First-principles data

When C16H18N2 (space group P-1) is calculated with r2SCAN+rVV10 shifted to the HSE06 gap, the 589 nm refractive index for polarization 36° off the c-axis is 1.58, the n(589 nm) at 31° from the b axis is 1.91 and the refractive index at 589 nm in a direction 33° from the a axis is 2.79. When Ca2MgN2 (space group C2/m) (on the lattice of Ca2MnN2) is calculated with r2SCAN meta-GGA, the calculated direct gap E_g,dir is 0.488 eV. When RuPdZnGa (space group Pmmm) is calculated with r2SCAN meta-GGA, the imaginary part of the dielectric constant due to interband transitions at 0.5 eV is 14, the imaginary part of the dielectric constant due to interband transitions at 0.75 eV is 16, the imaginary part of the dielectric constant due to interband transitions at 1 eV is 17, the imaginary part of the dielectric constant due to interband transitions at 1.25 eV is 17, the imaginary part of the dielectric constant due to interband transitions at 1.5 eV is 21 and the imaginary part of the dielectric constant due to interband transitions at 2 eV is 18. We ran HSE06 with spin–orbit coupling on ZnAs2 (space group P21/c) and found that its Seebeck coefficient along the maximum-conductivity direction at zero doping and T = 600 K is -3 μV/K, its Seebeck coefficient along the maximum-conductivity direction at zero doping and T = 900 K is -14 μV/K, its thermopower S at 600 K (undoped, direction of second-highest electrical conductivity) is -318 μV/K, its thermopower S at 900 K (undoped, direction of second-highest electrical conductivity) is -164 μV/K, its 600 K undoped thermopower along the axis of third-highest σ is -739 μV/K and its 900 K undoped thermopower along the axis of third-highest σ is -472 μV/K. We ran PET-OMat-S (machine-learned potential) on La2NiInC (space group P4/mmm) (remark: without LO-TO splitting) and found that its ω_max(Γ) is 704 cm-1. Experiment gives Au2Mn (tetragonal, I4/mmm) a saturation moment per atom of 1.13 μB (in a saturating field, field-induced ferromagnetic state, fields up to 300 kOe, pulsed-field magnetization). When Au2Mn (space group C2/m) is calculated with HISS, the magnetic moment is 1.5 Bohr magnetons per atom. When the random-alloy phase of Zr2.5Sc2.5Sn3 (space group P63/mcm) is calculated with r2SCAN meta-GGA, the energy of mixing is 15.3 meV/atom, the interaction parameter Ω is 0.098 eV per shared site, the ρ_calc is 6.29 g/cm^3 and the relative volume deviation from Vegard's law is -0.4 %. We ran r2SCAN meta-GGA on Zr2RuB6 (space group Pbam) and found that its ΔE_f is -0.8 eV atom⁻¹. When Bi7CuIn4Ta3ReO28 (space group P1) is calculated with HSE06 hybrid DFT, the mean atomic volume is 14 A^3/atom. We ran HSE06 hybrid DFT on Ag8SF6 (space group R-3) (under biaxial strain of +1% in the (10-10) plane) and found that its calculated bandgap is 1.1 eV. We ran DFT (PBEsol) on AmCl3 (space group P63/m) and found that its maximum site-projected spin moment is 5.794 Bohr magnetons. We ran r2SCAN meta-GGA on Ca2Rh5GaP2 (space group P4/mbm) and found that its N(E_F) is 0.26 per eV per atom. We ran r2SCAN meta-GGA on TaRh5Ga4 (space group P4/mmm) and found that its average interband dielectric loss factor ε″ over the 800–2500 nm band is 28. When Pd5Pt5Al2 (space group C2/m) is calculated with r2SCAN meta-GGA, the N(E_F) is 0.70 per eV per atom. We ran r2SCAN meta-GGA on Nb2Ru5GaB2 (space group P4/mbm) and found that its Ga NQCC (absolute value) is 12.2 MHz, its max. NQR freq. (Ga) is 6.11 MHz, its V_zz(B) is 0.21 ×10²¹ V/m², its quadrupole asymmetry parameter for boron is 0.21, its B NQCC (absolute value) is 0.208 MHz and its max. NQR freq. (B) is 0.105 MHz. When Ba3FeS5 (space group Pnma) (at 300 K) is calculated with r2SCAN+rVV10, the median MFP of heat-carrying phonons is 8.7 nm, the median speed of heat-carrying phonons is 2.0 km s⁻¹ and the median lifetime of heat-carrying phonons is 3.8 ps.